| Formula | Symmetry | Case | Functional | Remark | Result |
|---|---|---|---|---|---|
| ordered CaMg0.5Zn0.5 | #123 | - | r²SCAN | - | Ca-site V_zz 0.08 ×10²¹ V/m²; electric field gradient asymmetry η at the calcium nucleus 0.35; absolute value of eQV_zz/h at the calcium nucleus 0.083 MHz; highest nuclear quadrupole resonance frequency of calcium 0.018 MHz; Mg-site V_zz -0.46 ×10²¹ V/m²; electric field gradient asymmetry η at the magnesium nucleus 0.00 |
| FeCa2O3Cl | #129 | (101) slab, O-terminated, with Fe beneath, from the bulk band edges | r²SCAN+U | - | E_vac − E_VBM 5.48 eV |
| monoclinic sodium hexafluorovanadate(III) | - | - | r²SCAN+U and HSE06 | - | frequency ω of the strongest infrared-active mode 494 cm-1; absolute infrared intensity of the most intense band 452 km/mol; total infrared intensity 2143 km/mol; maximum polar-mode LO frequency ω_LO 611 cm-1 |
| ordered CuGa0.5Al0.5Se2 | #82 | - | HSE06 + SOC | - | intrinsic conductivity per unit relaxation time (σ/τ) at T = 900 K 9.7e-05 ×10¹⁸ per Ω m s |
| epsilon-cobalt monosilicide | - | Nb_Co, 1-in-16 replacement | r²SCAN | - | substitutional energy 2.66 eV |
| Al5PtY3 | #189 | - | r²SCAN | - | Im ε_inter at ħω = 3 eV 14; Im ε_inter at ħω = 5 eV 8.1 |
| Cd3ZnSe3Te | Pm | - | optPBE-vdW | without LO-TO splitting | highest Γ-point phonon frequency 195 cm-1 |
| Ca3Nb2O8 | R-3m | - | r²SCANh | - | enthalpy of formation -3.11 eV/atom |
| Ni2Y2O7 | #227 | - | r²SCAN+U | - | ⟨q_Bader⟩(Y) 2.24 e; ⟨q_Bader⟩(Ni) 1.57 e; ⟨q_Bader⟩(O) -1.09 e |
| Ba3P2S8 | P21/c | - | r²SCAN+rVV10 | - | bulk modulus 36 GPa |
| NiGeB2O6 | #148 | - | r²SCAN+U | - | local magnetic moment on Ni 1.74 Bohr magnetons |
| Mg5Sr | #191 | - | r²SCAN | - | enthalpy of formation -0.05 eV/atom |
| BaAl4S7 | Pmn21 | - | r²SCAN | - | enthalpy of formation -1.53 eV/atom |
| NbBaSbO6 | #163 | V_O, in the growth environment that most promotes this defect | r²SCAN with HSE06 band edges | further charges may be stable | defect formation energy at mid-gap 0.36 eV |
| Ir6MnV | #187 | - | r²SCAN | metallic, and in good metals electrons carry most of the heat | B/G 1.93; longitudinal sound velocity 5.31 km s⁻¹; transverse wave speed c_T 2.94 km s⁻¹; mean sound velocity v_m 3.28 km s⁻¹; Θ_D 407 K; minimum lattice thermal conductivity 1.1 W/mK |
| Cs3Na2LaBr9 | P-3m1 | - | r²SCAN+rVV10 | - | net spin moment 0.07 Bohr magnetons per atom |